Computed values

SnMgAg2S4 (space group No. 82), antisite Ag on the Mg sublattice
functional: r²SCAN with HSE06 band edges
unpaired electrons (charge 0): 1
unpaired electrons (charge -1): 0.00

C30H26F8N4O2 (space group No. 2)
functional: r²SCAN+rVV10
electrons per atom (filled shells, N 2p): 3.3
band centre from the valence band top (filled shells, N 2p): -4.90 eV
electrons per atom (filled shells, F 2p): 5.2
band centre from the valence band top (filled shells, F 2p): -6.35 eV

calcium cyanamide (CaCN2) (space group No. 166), holes
functional: HSE06+SOC
Seebeck coefficient at 300 K (doping 1e+18 per cm³): 572 μV/K
Seebeck coefficient at 300 K (doping 1e+19 per cm³): 375 μV/K
Seebeck coefficient at 300 K (doping 1e+20 per cm³): 189 μV/K
Seebeck coefficient at 300 K (doping 1e+21 per cm³): 59 μV/K

SnAgF6 (space group No. 2)
functional: r2SCAN
shear modulus: 13.9 GPa
Young's modulus: 34.8 GPa
Poisson ratio: 0.25
density: 4.86 g/cm³
hydrostatic bulk modulus: 20.0 GPa
universal anisotropy index: 6.3

Ni2Ta (space group No. 65)
functional: r2SCAN
density: 12.83 g/cm³
mean distance to the nearest neighbour: 2.579 Å
lattice constant a: 3.660 Å
lattice constant b: 11.44 Å
lattice constant c: 3.687 Å
mean distance from the Ni site to its 12 nearest neighbours: 2.624 Å

ScAgP2S6 (space group No. 163), substitutional As on the S site, at the chemical potential limit most favorable to the defect
functional: r²SCAN+rVV10 with HSE06 band edges
formation energy with Fermi level in mid gap: 1.36 eV

GaIr2Y2 (space group No. 15)
functional: r2SCAN
elastic constant (C44): 31.9 GPa
elastic constant (C55): 40.9 GPa
elastic constant (C66): 40.8 GPa
elastic constant (C15): -21.1 GPa
elastic constant (C25): 12.6 GPa
elastic constant (C35): 0.0 GPa

Sn4Pd5Sr2 (space group No. 69)
functional: r2SCAN
nearest neighbours (Pd–Sn): 2.64 Å
nearest neighbours (Sr–Sn): 3.48 Å

Zn2Cu2Pd (space group No. 71)
functional: r2SCAN
permittivity at 633 nm (ε1): -11
permittivity at 633 nm (ε2): 8.3

NbBaSbO6 (space group No. 163), interstitial H
functional: r²SCAN with HSE06 band edges
remark: further charges may be stable
emission width at 300 K (hole capture at charge 0): 0.54 eV

PrNdCu2O2S2 (space group P4mm)
functional: r2SCAN
remark: 4f levels left out
energy above hull: 8 meV/atom
density: 6.41 g/cm³

α-quartz SiO2 (space group P3221), C on O's site next to Hf on Si's site
functional: HSE06
remark: C_O–Hf_Si(+4) can rearrange into a lower defect; C_O–Hf_Si(+4) has rearranged away from the named sites; C_O–Hf_Si(+4) may not be converged; the host may rearrange around C_O–Hf_Si(+4)
binding energy (positive if they attract) (C_O(+2) + Hf_Si(0) + 2 h⁺ → C_O–Hf_Si(+4)): 2.45 eV

fluorite-type barium fluoride, substitutional S on the F site
functional: HSE06
remark: further charges may be stable
transition level above valence band (+3/+2): 2.55 eV
transition level below conduction band (+3/+2): 6.21 eV
transition level above valence band (+2/+1): 2.74 eV
transition level below conduction band (+2/+1): 6.03 eV
transition level above valence band (+1/0): 3.66 eV
transition level below conduction band (+1/0): 5.11 eV

Chevrel-phase Mo3S4
functional: r²SCAN+rVV10
density: 5.20 g/cm³
cohesive energy: 5.11 eV/atom
states at Fermi level: 0.546 per eV per atom
observed: density = 5.2 g/cm³ (X-ray density from lattice parameters)

Pa2ThNa2Te6 (space group No. 12)
functional: HSE06
calculated band gap: 0.00 eV

Ga5Au2Sr (space group No. 12)
functional: r2SCAN
interband ε2 (0.5 eV): 66
interband ε2 (0.75 eV): 50
interband ε2 (1 eV): 41
interband ε2 (1.25 eV): 42
interband ε2 (1.5 eV): 40
interband ε2 (2 eV): 29